Ba₂SrSeO₆ (No. 225) by r²SCAN → formation energy from the elements -2.32 eV/atom
KCeSe₄ (No. 125) by r²SCAN+rVV10 → E above hull 21 meV per atom, cohesive energy 4.04 eV/atom, D_calc 4.91 g cm⁻³
tetragonal BiOI by vdW-DF3-opt2 → formation energy from the elements -1.07 eV/atom
BaSi (No. 63) by r²SCAN → dip position in the reflection spectrum 520 nm, reflectance at the dip minimum 34 %
MnH₂I₂ (No. 12) by HSE06 → magnitude of the largest Mn magnetic moment within atomic spheres 4.63 μ_B
Y2GaSb (Cmcm), 121Sb Mössbauer spectrum by r²SCAN+rVV10 → isomeric shift of Sb referred to InSb 1.41 mm/s, signed quadrupole coupling constant (QCC) of Sb 0.76 mm/s, electric field gradient (EFG) V_zz at antimony nuclei -1.74 ×10²¹ V/m², EFG asymmetry (Sb) 0.28
Ra₄AcMn₃O₁₂ (No. 166) by r²SCAN+U → formation energy from the elements -2.58 eV/atom
CaCoS₂O₈ (No. 12), -0.5% uniaxial strain along [100] by BEEF-vdW → theoretical band gap 0.85 eV
Y3Mg3PdGa2 (P-62m), (0001) surface, ending in Mg3Ga2 over Y3Pd by r²SCAN → electron work function 3.54 eV
Rb₂NaAsF₆ (No. 225) by DD-r²SCANH → theoretical band gap 8.48 eV
8H-ZnS (P63mc) by r²SCAN shifted to the HSE06 gap → direct absorption edge (α = 1 μm⁻¹) 3.42 eV, theoretical optical absorption onset relative to E_g 0.03 eV, direct absorption edge (α = 10 μm⁻¹) 4.61 eV, optical absorption coefficient for vertical transitions at a wavelength of 589 nm 0.00 per μm, ideal PCE at 0.5 μm absorber thickness (direct transitions only) 1.6 %
TbAsSe (Pnma) by r²SCAN → real dielectric function ε_1(633 nm) 6.5, optical dielectric constant (imaginary part, 633 nm) 17
TiV7O12 (P1), (010) surface, ending in 2 O over 2 O, 2 V and Ti and, on the other side, ending in 2 O over 2 V, 2 V, 2 O and O by r²SCAN → surface energy averaged over both terminations 1.67 J/m^2, mean tensile surface stress averaged over in-plane directions 1.1 N/m
Cu₄O(PO₄)₂ (No. 62), at 300 K by r²SCAN → third- to second-order force ratio F_3/F_2 in percent at classical thermal displacements 15, 100 × τ_4ph⁻¹/τ_total⁻¹ for heat-carrying modes 23, percentage contribution of tunneling to thermal conductivity 43
NbRu₂Zn (No. 225) by r²SCAN → free-carrier plasma energy without interband screening 4.95 eV, lowest plasmon frequency 15.25 eV, solar absorptance α_s (opaque) 43 %, visible transmittance T_vis at a film thickness of 10 nm 14 %, mean interband ε″ (800–2500 nm) 17
TaZr2TiN2 (Amm2) by SevenNet-0 (machine-learned potential) → minimum optical phonon frequency ω_min at the Γ point (imaginary modes negative) -41.05 cm^-1
Ti₂MoCu (No. 123) by rev-vdW-DF2 → volume per atom 15.0 Å³/atom
CaMgSn₂Se₄ (No. 10) by r²SCAN+rVV10 shifted to the HSE06 gap → theoretical optical absorption onset relative to E_g 0.89 eV, direct absorption edge (α = 10 μm⁻¹) 2.59 eV, optical absorption coefficient for vertical transitions at a wavelength of 589 nm 4.1 per μm, ideal PCE at 0.5 μm absorber thickness (direct transitions only) 15.0 %
ScPS4 (P21/c) by r²SCAN+rVV10 shifted to the HSE06 gap → direct absorption edge (α = 1 μm⁻¹) 2.98 eV, theoretical optical absorption onset relative to E_g 0.21 eV, direct absorption edge (α = 10 μm⁻¹) 3.62 eV, optical absorption coefficient for vertical transitions at a wavelength of 589 nm 0.00 per μm, ideal PCE at 0.5 μm absorber thickness (direct transitions only) 5.1 %
Sr₃MgGa (No. 63) by r²SCAN → electric field gradient (EFG) V_zz at magnesium nuclei -0.21 ×10²¹ V/m², EFG asymmetry (Mg) 0.05, absolute value of the nuclear quadrupole coupling constant of magnesium 1.01 MHz, max. NQR freq. (Mg) 0.303 MHz, electric field gradient (EFG) V_zz at gallium nuclei 1.15 ×10²¹ V/m², EFG asymmetry (Ga) 0.28
Ba₀.₅Ca₀.₅Hf₀.₂₅Ti₀.₇₅O₃/BaTiO₃ interface grown on AgNbO₃(001) by a dielectric-dependent hybrid + SOC (remark: this method failed a lab check: barrier for electrons) → ΔE_c (BaTiO₃ relative to Ba₀.₅Ca₀.₅Hf₀.₂₅Ti₀.₇₅O₃) 0.005 eV
Zr₂MnIr (No. 123) by r²SCAN → real dielectric function ε_1(633 nm) -3.8, optical dielectric constant (imaginary part, 633 nm) 20
Ni₆SnTe₂ (No. 107) by r²SCAN → 5s-projected electron count per Te site in the occupied bands 1.8, centre of gravity of the occupied Te 5s states with respect to the Fermi energy -12.60 eV, 5p-projected electron count per Te site in the occupied bands 4.3, centre of gravity of the occupied Te 5p states with respect to the Fermi energy -4.64 eV
Y₃Ag₄Ga₂ (No. 12) by r²SCAN → ε″ (interband, 3 eV) 6.4, ε″ (interband, 5 eV) 6.9
Ba₂Cu₂O₅ (No. 33) by AMSET without the carriers' screening of phonons (r²SCAN's bands fitted to HSE06's, with spin-orbit coupling) → AMSET-calculated hole mobility μ_h at 300 K 1 cm² V⁻¹ s⁻¹, maximum p-type power factor at 300 K from AMSET 1.4 μW/(cm K²), Seebeck coefficient calculated with AMSET at 300 K and a hole concentration of 10¹⁹ cm⁻³ 474 uV/K, ZT_max (p-type, T = 300 K, κ_ph assumed) 0.04, hole mobility μ_h at 300 K along the second-highest-mobility axis (AMSET) 1 cm² V⁻¹ s⁻¹, polar optical phonon scattering rate of holes in the pure crystal at 300 K 264.0 per ps
CsLiTlSb (No. 160) by r²SCAN+rVV10 → antimony 5s band centre (filled states only, valence band top at zero) -8.61 eV, 5p-projected electron count per Sb site in the occupied bands 4.1, antimony 5p band centre (filled states only, valence band top at zero) -1.64 eV
rhombohedral LaAlO₃, Mg_Al–Si_Al by r²SCAN (remark: a level of Mg_Al–Si_Al may be missing) → minimum computed energy of the pair at 5.36 Å relative to the pair at its shortest separation (total charge 0) 0.15 eV, minimum computed energy of the pair at 5.37 Å relative to the pair at its shortest separation (total charge 0) 0.15 eV
Fd3̄m La₂Sn₂O₇(100) with a Pm3̄m K₃AuO(110) overlayer by r²SCAN+rVV10 → shortest interatomic distance across the interface 2.02 Å
MnGe2F6 (P21/c) by r²SCAN+U and HSE06 → static dielectric constant κ 6.1
Zn₂ScO₂(PO₄) (No. 15) by r²SCAN → volume per atom 11.5 Å³/atom
Zr2FePtSb2 (I-42d), at 300 K by r²SCAN → phonon frequency below which 50% of the heat is carried 63 cm^-1, phonon frequency below which 90% of the heat is carried 157 cm^-1
VNi₂Al₃ (No. 123) by PET-OMat-S (machine-learned potential) → bulk modulus B 151 GPa